Simulation summary

Within r2SCAN, As₂Ge₂Se₅ (P3̄m1) is found to have a cell volume V (9 atoms) of 209.1 Å³ and a volume per atom of 23.23 Å³.
Within r²SCAN+U, HfNpO₆Sr₂ (C2/m) is found to have a conventional cell volume (20 atoms) of 297.2 Å³.
KSbSe₂ (P1̄) was studied in r²SCAN+rVV10, where its conventional cell volume (16 atoms) equals 483.7 Å³.
Within r²SCAN+rVV10, K2CuAuCl6 (P21/c) is found to have a unit cell volume (20 atoms) of 499.8 Å³.
Within r2SCAN, Co₂Si₂W (I4/mmm) is found to have a cell volume of 121.2 Å³ and a number of formula units Z of 2.
AsCa₆N₂P (Pmn2₁) was studied in PET-MAD-S 1.6 (machine-learned potential), where its cell volume (Z = 2) equals 421.2 Å³.
Within PET-OMAD-S+D3(BJ) (machine-learned potential), sulvanite-type copper tantalum selenide (P4̄3m) is found to have a unit cell volume of 163.1 Å³ and a number of atoms in the cell of 8.
Within PBEsol+U, CoIO₆Sr (P312) is found to have a volume of the unit cell of 117.8 Å³ and a number of formula units Z of 1.
MnN₂Ti (I4₁/amd) was studied in r2SCAN, where its volume of the conventional unit cell (16 atoms) equals 152.8 Å³ and its volume per atom equals 9.550 Å³.
CsLiMnTe₂ (I4̄m2) was studied in PBEsol (remark: not the ground state), where its conventional cell volume equals 309.7 Å³, its number of formula units Z equals 2 and its volume per atom equals 30.97 Å³.
Within GFN1-xTB (tight binding), ordered In₀.₈Al₀.₂P (R3m) is found to have a volume of the conventional unit cell (hexagonal axes) of 762.8 Å³ and a number of atoms in the cell of 30.
Within r2SCAN, Li₃Ni₂Sb₅Sc₂Zn₃ (Imm2) is found to have a unit cell volume (Z = 2) of 588.6 Å³.
Within CHGNet 0.3.0 (machine-learned potential), CNb₂O (P6̄m2) is found to have a unit-cell volume of 47.89 Å³ and a number of atoms in the cell of 4.
Within r2SCAN, CoNiV₆ (Pm3̄) is found to have a cell volume of 98.88 Å³ and a number of atoms in the cell of 8.
Lu4CuIn3 (P4/mmm) was studied in PBEsol, where its volume of the unit cell equals 181.1 Å³, its number of formula units Z equals 1 and its volume per atom equals 22.64 Å³.
Within PET-MAD-S 1.6 (machine-learned potential), Al₅Cu₄Pt (P4/mmm) is found to have a volume of the unit cell (Z = 1) of 133.2 Å³.